Computed values

Compound  Functional  Remark  Result
1L-YOI/1L-PbI2  r²SCAN+rVV10 with HSE06 band edges  -  CBM of YOI relative to PbI2 1.84 eV
1L-HfSSe/1L-ZrSSe  r²SCAN+rVV10 with HSE06 band edges  -  CBM of HfSSe relative to ZrSSe 0.152 eV
1L-MgI2/1L-PdSe2  r²SCAN+rVV10 with HSE06 band edges  -  CBM of MgI2 relative to PdSe2 1.16 eV
1L-ZrS2/1L-MoxW1−xTe2 (x = 0.25)  r²SCAN+rVV10 with HSE06 band edges  unreliable, as it has next to no gap  CBM of ZrS2 relative to Mo0.25W0.75Te2 -1.17 eV
1L-MoS2/1L-ZrSSe  r²SCAN+rVV10 with HSE06 band edges  -  CBM of MoS2 relative to ZrSSe 0.773 eV
1L-GeI2/1L-MoO3  r²SCAN+rVV10 with HSE06 band edges  unreliable, as it has next to no gap  CBM of GeI2 relative to MoO3 1.96 eV
1L-MoSSe/1L-PtSeS  r²SCAN+rVV10 with HSE06 band edges  -  CBM of MoSSe relative to PtSeS 0.862 eV